r2SCAN meta-GGA gives CuNi₂Ti₂ (No. 127) an absorption of a small sphere in water (400 to 700 nm) of 11 μm²/μm³ and an absorption of a small sphere in water (700 to 1350 nm) of 5.2 μm²/μm³.
r2SCAN meta-GGA predicts that Ca₃SbBO₃ (No. 194) has an electron Frohlich coupling of 2.00, an electron polaron binding of 86 meV, an electron polaron mass of 1.1 m_e, a hole Frohlich coupling of 2.45, a hole polaron binding of 106 meV and a hole polaron mass of 2.6 m_e.
r2SCAN shifted to the HSE06 gap + SOC predicts that Sn₂PbRb₃Cl₉ (No. 164) has a refractive index at long wavelengths of 2.14, an electronic permittivity of 4.58, a refractive index at 589 nm of 2.47, a birefringence at long wavelengths of 0.019, a birefringence at 589 nm of 0.076 and an onset of direct absorption at 1 per μm of 1.17 eV.
r2SCAN+rVV10 gives a cubic Li₂O(111)/rhombohedral LaAlO₃(0001) junction a work of separation of 0.856 J/m², a shortest distance across of 1.88 Å and an interface dipole of -0.434 eV.
r2SCAN meta-GGA gives PtNb₂Ti (No. 131) a permittivity at 633 nm (ε1) of -8.9 and a permittivity at 633 nm (ε2) of 34.
r2SCAN meta-GGA predicts that CuGdO₂ (No. 166) has a shear modulus of 32.6 GPa, a Young's modulus of 89.8 GPa, a Poisson ratio of 0.38, a density of 6.56 g/cm³, a hydrostatic bulk modulus of 120 GPa and a universal anisotropy index of 3.7.
r2SCAN meta-GGA predicts that Pd₄MnMo (No. 123) has a field gradient Vzz (Mo) of 1.28 ×10²¹ V/m², a field gradient's asymmetry (Mo) of 0.00, a quadrupole coupling size (Mo) of 0.683 MHz, a highest NQR line (Mo) of 0.205 MHz, a field gradient Vzz (Mn) of -2.36 ×10²¹ V/m² and a field gradient's asymmetry (Mn) of 0.00.
r2SCAN + SOC gives holes in La₂GeWO₈ (No. 82) (remark: The holes are so heavy that they may hop rather than move in bands, which the calculation assumes) a Seebeck coefficient at 300 K (doping 1e+18 per cm³) of 780 μV/K, a Seebeck coefficient at 300 K (doping 1e+19 per cm³) of 581 μV/K, a Seebeck coefficient at 300 K (doping 1e+20 per cm³) of 383 μV/K and a Seebeck coefficient at 300 K (doping 1e+21 per cm³) of 188 μV/K.
r2SCAN+rVV10 shifted to the HSE06 gap gives CaAgTl₂Cl₅ (No. 36) a refractive index at long wavelengths of 1.96, an electronic permittivity of 3.84, a refractive index at 589 nm of 2.01, a birefringence at long wavelengths of 0.023, a birefringence at 589 nm of 0.027 and a Abbe number of 25.
r2SCAN+rVV10 predicts that Rb2SrZn2Se4 (C2/m) has a volume of 28.9 Å³ per atom.
r2SCAN+rVV10 gives Nb₂Zr₂C₃ (No. 166) a ratio of the second-greatest to the greatest of the three principal plasma energies of 1, a share of sunlight that a flat surface absorbs of 47 %, a transmittance of daylight through a film 10 nm thick of 27 %, a plasmonic quality −ε1/ε2 at 633 nm of 0.00, a reflectance at 633 nm of 49 % and a contrast of the reflectance between polarisations at 633 nm of 4 points.
r2SCAN with the coupling to phonons gives IrZrSi (No. 62) a Sommerfeld coefficient γ in r2SCAN of 6.67 mJ/(mol K²).